{"compound": "Al2O2(CO3)", "space_group": "Pca2_1, no. 29", "method": "HSE06+D3", "calculated direct gap E_g^dir [eV]": 7.74, "calculated density [g/cc]": 2.98}
{"compound": "LuCoO2", "space_group": "R-3m, no. 166", "method": "HSE06", "calculated direct gap E_g^dir [eV]": 1.96}
{"compound": "ordered W0.5Mo0.5Te2", "space_group": "Pmma, no. 51", "method": "HSE06", "calculated direct gap E_g^dir [eV]": 1.33}
{"compound": "Na3TcF8", "space_group": "Pm-3m, no. 221", "method": "r²SCAN", "calculated direct gap E_g^dir [eV]": 2.59}
{"compound": "Ca3BiP", "space_group": "C2/c", "method": "HSE06", "calculated direct gap E_g^dir [eV]": 1.42, "bandgap calculated with spin–orbit coupling (SOC) [eV]": 1.04, "calculated minimum vertical band gap in the presence of SOC [eV]": 1.04}
{"compound": "pyrochlore Cd2Ta2O7", "lab value": "band gap = 3.35 eV", "method": "HSE06", "calculated direct gap E_g^dir [eV]": 4.09, "bandgap calculated with spin–orbit coupling (SOC) [eV]": 3.63}
{"compound": "MgRu2O6", "space_group": "P42/mnm", "method": "GW (G₀W₀@HSE06)", "calculated direct gap E_g^dir [eV]": 1.32, "Z(VBM)": 0.72, "QP renormalization factor Z_CBM": 0.74}
{"compound": "Eu2GeO5", "space_group": "C2/c, no. 15", "method": "r²SCAN", "calculated direct gap E_g^dir [eV]": 0.29}